Computed values

According to r²SCAN+rVV10, LiBaPb11 [C2/m, no. 12] has a cell volume V of 809.1 Å³, a number of atoms in the cell of 26 and a volume per atom of 31.12 Å³.

At the r²SCAN level, Mn7C [P4/mmm, no. 123] shows a cell volume V of 428.8 Å³ and a number of atoms in the cell of 32.